{"formula": "BaGe on Si(111)", "xc": "r²SCAN with HSE06 band edges", "electron barrier [eV]": 0.693, "hole barrier [eV]": 0.426}
{"formula": "Nb (110) (Im-3m)/Ca4P2O (001) (I4/mmm) Schottky contact, fit 2", "xc": "r²SCAN+rVV10 with HSE06 band edges", "remark": "this method failed a lab check: a barrier's change between two metals on one substrate", "electron barrier [eV]": 0.0553, "hole barrier [eV]": 1.98}
{"formula": "SrPd5 (10-10) (P6/mmm)/KHoS2 (10-14) (R-3m) Schottky contact", "xc": "r²SCAN+rVV10 with HSE06 band edges", "remark": "this method failed a lab check: a barrier's change between two metals on one substrate; 4f levels left out", "electron barrier [eV]": 1.59, "hole barrier [eV]": 1.59}
{"formula": "I41md NbP(001) on P21/m Zn3Mo2O9(001)", "xc": "r²SCAN+rVV10 with HSE06 band edges", "remark": "this method failed a lab check: a barrier's change between two metals on one substrate", "electron barrier [eV]": 1.31, "hole barrier [eV]": 3.10}
{"formula": "Pt (111) (Fm-3m)/MgCO3 (10-14) (R-3c) Schottky contact", "xc": "r²SCAN+rVV10 with HSE06 band edges", "remark": "this method failed a lab check: a barrier's change between two metals on one substrate", "electron barrier [eV]": 3.56, "hole barrier [eV]": 3.59}
{"formula": "Na (110) (Im-3m)/KErS2 (0001) (R-3m) Schottky contact, fit 4", "xc": "r²SCAN+rVV10 with HSE06 band edges", "remark": "this method failed a lab check: a barrier's change between two metals on one substrate; 4f levels left out", "electron barrier [eV]": 1.74, "hole barrier [eV]": 1.46}
{"formula": "Hf2Si/Si (111) metal-semiconductor junction", "xc": "r²SCAN with HSE06 band edges", "remark": "this method failed its lab check", "electron barrier [eV]": 0.52, "hole barrier [eV]": 0.60}
{"formula": "Fm-3m Cu(110) on P42/nmc HfO2(100), fit 2", "xc": "r²SCAN+rVV10 with HSE06 band edges", "remark": "this method failed a lab check: a barrier's change between two metals on one substrate", "electron barrier [eV]": 2.08, "hole barrier [eV]": 4.22}
{"formula": "LaTe on α-Ga2O3(0001)", "xc": "r²SCAN with HSE06 band edges", "remark": "this method failed its lab check", "electron barrier [eV]": 1.21, "hole barrier [eV]": 3.42}
{"formula": "Pt (001)/Si2N2O (110)", "xc": "r²SCAN+rVV10 with HSE06 band edges", "electron barrier [eV]": 4.57}
{"formula": "Pr (0001) (P6_3/mmc)/Ca4Bi2O (001) (I4/mmm) Schottky contact", "xc": "r²SCAN+rVV10 with HSE06 band edges", "remark": "this method failed a lab check: a barrier's change between two metals on one substrate; 4f levels left out", "electron barrier [eV]": -0.09, "hole barrier [eV]": 1.02}
{"formula": "TiSe2 (0001) (P-3m1)/LaYO3 (110) (Pnma) Schottky contact", "xc": "r²SCAN+rVV10 with HSE06 band edges", "remark": "this method failed a lab check: a barrier's change between two metals on one substrate", "electron barrier [eV]": 5.44, "hole barrier [eV]": 0.917}